Calculated properties

Task: estimate the r²SCAN result for IrRhCo$_8$ [No. 11] (superlattice with 2/2 periodicity).
Answer: near-Fermi-level density of states (DOS, window half-width ≈ 0.4 eV) 0.897 states/eV per atom, spin polarisation near the Fermi level -61.76 % and maximum spin magnetic moment on a single atom 1.942 Bohr magnetons